{"formula": "Ge2WO5", "sg": "P-1", "xc": "r²SCAN", "volume of the conventional unit cell (Z = 4) [Å³]": 386.2}
{"formula": "covellite copper(II) sulfide", "xc": "RPBE", "unit cell volume [Å³]": 215.2, "number of formula units Z": 6, "volume per atom [Å³]": 17.93}
{"formula": "PbZn3S2Te2", "sg": "R3m", "xc": "PET-OMat-S (machine-learned potential)", "volume of the conventional unit cell (hexagonal axes) [Å³]": 663.6, "number of formula units Z": 3, "volume per atom [Å³]": 27.65}
{"formula": "TiCo2", "sg": "I41/amd", "xc": "GGA-PBEsol", "unit cell volume [Å³]": 274.8, "number of formula units Z": 8}
{"formula": "LiCrC2O6", "sg": "R32", "xc": "GGA-PBE", "volume of the unit cell (hexagonal axes, 30 atoms) [Å³]": 302.4}
{"formula": "Cu2TlS2", "sg": "I4/mmm", "xc": "r²SCAN", "unit-cell volume (Z = 2) [Å³]": 192.2}
{"formula": "HgZnSeTe", "sg": "R3m", "xc": "GGA-PBEsol", "volume of the unit cell (hexagonal axes) [Å³]": 340.2, "number of formula units Z": 3}
{"formula": "K2Sc12Ge3S12", "sg": "C2/m", "xc": "r²SCAN", "volume of the unit cell (58 atoms) [Å³]": 1232}
{"formula": "Mg2ZrO4", "sg": "Imma", "xc": "GGA-PBEsol", "unit-cell volume (Z = 4) [Å³]": 330.0}
{"formula": "pyrophanite (manganese titanate)", "sg": "R-3", "xc": "rev-vdW-DF2", "unit-cell volume (hexagonal axes, 30 atoms) [Å³]": 320.7}
{"formula": "Hf2WPd", "sg": "Cmmm", "xc": "GGA-PBEsol", "remark": "doubtful: it relaxed to a cell whose proportions differ from the given one's by over 8%", "cell volume V [Å³]": 142.1, "number of formula units Z": 2}
{"formula": "WMo2Ru5", "sg": "Fmm2", "xc": "PET-OMat-S (machine-learned potential)", "unit-cell volume [Å³]": 466.2, "number of formula units Z": 4}